At the PET-MAD-S 1.6+D3(BJ) (machine-learned potential) level, rhombohedral CaMgBiCl (R-3m, no. 166) shows a unit-cell volume (hexagonal axes, Z = 6) of 664.6 Å³. At the PBEsol level, tetragonal Mg2CdZnSe4 (P-4m2, no. 115) shows a unit-cell volume of 205.1 Å³ and a number of formula units Z of 1. At the PET-OMat-S (machine-learned potential) level, NbCdGa2 (P4/mmm) shows a unit-cell volume of 70.28 Å³ and a number of atoms in the cell of 4. According to r2SCAN, tetragonal HfPdCuGe2 (I-4m2, no. 119) has a unit-cell volume (Z = 2) of 159.3 Å³. At the r2SCAN+U+rVV10 level, triclinic MnGe3Cl8 (P1, no. 1) shows a unit-cell volume of 310.0 Å³, a number of atoms in the cell of 12 and a volume per atom of 25.83 Å³. At the r2SCAN level, B1 BaO shows a unit-cell volume (Z = 4) of 170.4 Å³. According to r2SCAN, tetragonal YPt2Zn4 (P4_2/mnm, no. 136) has a unit-cell volume (14 atoms) of 234.2 Å³. At the BLYP level, RhCu (I41/amd) shows a unit-cell volume (Z = 4) of 111.0 Å³. According to PBEsol+D3, monoclinic Rb2CsKAg4Te4 (C2/m, no. 12) has a unit-cell volume of 787.4 Å³, a number of formula units Z of 2 and a volume per atom of 32.81 Å³. According to LDA, orthorhombic Ga2STe2 (Imm2, no. 44) has a unit-cell volume (10 atoms) of 271.6 Å³. According to optB88-vdW, cubic VRu3 (Pm-3m, no. 221) has a unit-cell volume of 54.82 Å³ and a number of atoms in the cell of 4. According to HSE06, tetragonal Pt2Si has a unit-cell volume of 92.10 Å³ and a number of atoms in the cell of 6.